Ba$_3$Mn$_3$O$_7$ in C2/c was studied in DFT (r2SCAN), where its volume of the unit cell (52 atoms) equals 758.7 Å³ and its volume per atom equals 14.59 Å³.

Within DFT (r2SCAN), bismuth orthoniobate in P$\bar{1}$ is found to have a unit cell volume (24 atoms) of 330.0 Å³ and a volume per atom of 13.75 Å³.

Within DFT (r2SCAN), CsAu$_3$Pb$_4$ in P4/mmm is found to have a conventional cell volume (Z = 1) of 236.3 Å³.

Hf$_5$Se$_2$S$_{13}$ in P2$_1$/m was studied in HSE06+D3, where its unit-cell volume equals 795.6 Å³, its number of formula units Z equals 2 and its volume per atom equals 19.89 Å³.

scheelite-type BaMoO4 in I41/a was studied in DFT (r2SCAN), where its volume of the conventional unit cell (24 atoms) equals 401.9 Å³.

Within DFT (r2SCAN), hexagonal manganese monoantimonide is found to have a unit cell volume (4 atoms) of 86.44 Å³.

Ge2SeS in P-6 was studied in hybrid DFT (HSE06), where its volume of the conventional unit cell equals 382.9 Å³ and its number of formula units Z equals 3.

rubidium tetrachloroferrate(III) in I$\bar{4}$2m was studied in r2SCAN+U, where its unit cell volume (Z = 2) equals 406.4 Å³.

Within PET-OMAD-S (machine-learned potential), ScCdGe in P6$_3$mc is found to have a volume of the conventional unit cell of 114.9 Å³ and a number of atoms in the cell of 6.

KRu$_2$P$_2$ in I4/mmm was studied in DFT (r2SCAN), where its conventional cell volume (Z = 2) equals 202.1 Å³.

Within DFT (r2SCAN), NiAs-type MgSe in P63/mmc is found to have a volume of the unit cell (Z = 2) of 81.80 Å³.

rhodium monosilicide in P2$_1$/c was studied in DFT-PBE, where its unit cell volume equals 107.5 Å³ and its number of atoms in the cell equals 8.

Ba$_3$CeS$_7$ in Imm2 was studied in r2SCAN+rVV10, where its unit cell volume (22 atoms) equals 607.2 Å³.

Cs$_2$SrCdBr$_6$ in Fm$\bar{3}$m was studied in DFT-PBEsol, where its unit cell volume equals 1469 Å³ and its number of formula units Z equals 4.

CoZn$_4$ in P2$_1$3 was studied in r2SCAN+rVV10, where its cell volume equals 258.0 Å³ and its number of formula units Z equals 4.

Within DFT (r2SCAN), Gd$_3$Ni$_2$ in C2/m is found to have a unit cell volume (20 atoms) of 461.0 Å³.